Computed values

When Hf2SnGeO8 in I-4m2 is calculated with GGA-PBE, the cell volume is 301.6 Å³ and the number of formula units Z is 2.
When Na$_2$CdGeO$_4$ in I-4 is calculated with MACE-MPA-0 (machine-learned potential), the cell volume (Z = 2) is 242.9 Å³.
When B1 CaO is calculated with HSE, the cell volume is 110.5 Å³ and the number of formula units Z is 4.
When NaReO4 in I41/amd is calculated with r²SCAN+rVV10, the cell volume (24 atoms) is 357.8 Å³.
We ran PET-OMat-S (machine-learned potential) on PuRu$_2$Si$_2$ in Fmmm (remark: not the ground state) and found that its cell volume (Z = 4) is 337.2 Å³.
We ran PBE+D3(BJ) on AuAlO2 in P3m1 and found that its cell volume is 50.97 Å³ and its number of atoms in the cell is 4.
When La$_2$Al$_3$Sn in Pmm2 is calculated with r²SCAN, the cell volume is 157.6 Å³, the number of atoms in the cell is 6 and the volume per atom is 26.27 Å³.
We ran GGA-PBEsol on TiYSc$_2$O$_6$ in P4/mmm and found that its cell volume is 124.0 Å³ and its number of atoms in the cell is 10.
When EuCd2Ag3 in Cmmm is calculated with SevenNet-0 (machine-learned potential), the cell volume is 280.6 Å³ and the number of formula units Z is 2.
We ran SevenNet-l3i5 (machine-learned potential) on Ag$_5$Au$_2$ in I4/mmm and found that its cell volume (14 atoms) is 252.3 Å³.
We ran DFT-LDA on Na$_2$LiMnH$_6$ in P-3m1 and found that its cell volume (Z = 1) is 104.8 Å³ and its volume per atom is 10.48 Å³.
We ran SevenNet-l3i5 (machine-learned potential) on TaRu$_2$P$_2$ in P-3m1 and found that its cell volume is 76.54 Å³ and its number of formula units Z is 1.